Task: estimate the GGA-PBEsol result for KLiTa2O6 (Pmm2).
Answer: cell volume 125.4 Å³ and number of formula units Z 1

Task: estimate the GGA-PBE result for ordered Sn0.25Si0.75O2 (R3m).
Answer: cell volume (hexagonal axes, 36 atoms) 713.3 Å³

Q: What does r2SCAN meta-GGA give for KAg3Se2 (C2/m)?
A: The cell volume (12 atoms) is 287.8 Å³ and the volume per atom is 23.98 Å³.

Task: estimate the r2SCAN meta-GGA result for LiBeBO3 (Cc).
Answer: cell volume 169.2 Å³ and number of atoms in the cell 24

Q: What does r2SCAN meta-GGA give for CoNi5Rh (Cm)?
A: The cell volume is 156.0 Å³ and the number of atoms in the cell is 14.

Q: What does GGA-PBEsol give for La2MoN2O2 (P-6m2)?
A: The cell volume is 103.7 Å³ and the number of formula units Z is 1.

Q: What does r2SCAN meta-GGA give for austenite (Fe) (remark: not the ground state; doubtful)?
A: The cell volume (4 atoms) is 48.39 Å³.

Q: What does rev-vdW-DF2 give for ZrHfPtSe6 (R3)?
A: The cell volume (hexagonal axes, 27 atoms) is 649.1 Å³ and the volume per atom is 24.04 Å³.

Q: What does GGA-PBE give for Cr5Si3B (P63/mcm)?
A: The cell volume (18 atoms) is 200.2 Å³ and the volume per atom is 11.12 Å³.

Task: estimate the r2SCAN meta-GGA result for KCoRuP2 (I-4m2).
Answer: cell volume 190.2 Å³, number of atoms in the cell 10 and volume per atom 19.02 Å³

Q: What does r2SCAN meta-GGA give for Ti5ZnBi2 (I4/mcm)?
A: The cell volume (Z = 4) is 594.6 Å³.

Task: estimate the MACE-MPA-0 (machine-learned potential) result for CaMg3La2Ni4 (C222).
Answer: cell volume (Z = 2) 420.4 Å³

Task: estimate the r2SCAN meta-GGA result for LuCo4B4 (P42/nmc).
Answer: cell volume 169.0 Å³, number of atoms in the cell 18 and volume per atom 9.390 Å³

Q: What does DFT-LDA give for RbNaTeBr6 (P312) (remark: doubtful: it relaxed to a cell whose proportions differ from the given one's by over 8%)?
A: The cell volume is 313.0 Å³ and the number of formula units Z is 1.

Q: What does GGA-PBE give for Sn2CGe (P3m1)?
A: The cell volume is 90.85 Å³ and the number of formula units Z is 1.

Q: What does r2SCAN+rVV10 give for SnNi3Ge2 (P6/mmm)?
A: The cell volume (6 atoms) is 87.75 Å³.